GGA-PBE predicts that tantalum molybdenum nitride (TaMoN2) [P-6m2] has a unit cell volume (Z = 1) of 42.49 Å³.

rigid-ion Morse (force field) gives TiSiO4 (titanium orthosilicate) [F-43m] a cell volume (24 atoms) of 480.4 Å³.

HSE06 hybrid DFT gives Sm3Fe4ThO12 [R3] a unit cell volume (hexagonal axes, 60 atoms) of 717.6 Å³ and a volume per atom of 11.96 Å³.

EAM (force field) gives B2 CoFe a unit cell volume (Z = 1) of 22.74 Å³ and a volume per atom of 11.37 Å³.